orthorhombic TiCaO3 in Pnma by PBE → cell volume V (20 atoms) 228.9 Å³
cubic Laves phase Zn2Zr by PBEsol → volume of the unit cell (24 atoms) 386.9 Å³
CdI2-type FeBr2 in P-3m1 by r2SCAN+rVV10 → unit-cell volume (3 atoms) 74.79 Å³, volume per atom 24.93 Å³
Cr5Sn in Cmmm by PET-OMat-S (machine-learned potential) → conventional cell volume (Z = 2) 155.6 Å³
GdAgSi in P-62m by PBEsol → cell volume V 176.9 Å³, number of formula units Z 3, volume per atom 19.66 Å³
SnIn2AcBa4O10 in P4/mmm by r2SCAN → unit cell volume 306.5 Å³, number of formula units Z 1
Sc8Pt24B in P63mc by r2SCAN → unit cell volume (Z = 2) 1032 Å³
hcp Ru in P63/mmc by PBE → cell volume (2 atoms) 27.43 Å³